KTlMnBr4 (P21/m) by r²SCAN+U+rVV10 => Curie-Weiss temperature θCW -4.8 K
Sc3RuRh2Si3 (Amm2) by r²SCAN => Sc 3d contribution to N(EF) in states per eV per Sc atom 0.39, Ru 4d contribution to N(EF) in states per eV per Ru atom 0.55, Rh 4d contribution to N(EF) in states per eV per Rh atom 0.29, Si 3p contribution to N(EF) in states per eV per Si atom 0.22
AlBaSi (P63/mmc) by r²SCAN => interband imaginary permittivity ε″ at 3 eV 13, interband imaginary permittivity ε″ at 5 eV 8.3
MoTi3As4 (P-3m1) by r²SCAN => Ti 3d contribution to N(EF) in states per eV per Ti atom 0.99, Mo 4d contribution to N(EF) in states per eV per Mo atom 0.77, As 4s contribution to N(EF) in states per eV per As atom 0.005, As 4p contribution to N(EF) in states per eV per As atom 0.066
Na3I2Br (Immm) by r²SCAN+rVV10 shifted to the HSE06 gap => refractive index in the long-wavelength limit 1.80, high-frequency dielectric constant 3.25, real refractive index (589 nm) 1.85, long-wavelength Δn 0.001, birefringence at 589 nm 0.001, Vd 28
Sn3Ge4C (P3m1), +1% uniaxial strain along [0001] by r²SCAN => lowest zone-center optical phonon frequency (negative if imaginary) 36.66 cm-1
Mn2SrS4 (Fdd2) by r²SCAN => average vibrational frequency of the strontium atoms 111 cm-1, average vibrational frequency of the manganese atoms 192 cm-1, average vibrational frequency of the sulfur atoms 227 cm-1
PaNiCu2O6 (C2/c) by r²SCAN+U => E above hull 89 meV per atom, D_calc 7.76 g/cm3, ΔHf (incl. SOC) -1.880 eV/atom